## GeNbCl₅F₃ in #2
the Bethe-Salpeter equation (on r²SCAN's bands) results
BSE-calculated electron–hole binding energy of the lowest-lying spin-singlet exciton: 2.528 eV
ΔE_ST: 517.4 meV
E(first non-dark singlet) − E(S_1): 1931 meV

## Cs2TiGe3O9 in P63/m
the Bethe-Salpeter equation (on r²SCAN's bands) results
BSE-calculated electron–hole binding energy of the lowest-lying spin-singlet exciton: 1.479 eV
ΔE_ST: 177.4 meV
oscillator strength of the first bright exciton along its strongest polarization direction: 0.5 per nm³
first bright exciton's total oscillator strength: 0.16 per nm³
E(first non-dark singlet) − E(S_1): 154 meV
energy of the first bright exciton relative to the lowest singlet exciton: 265 meV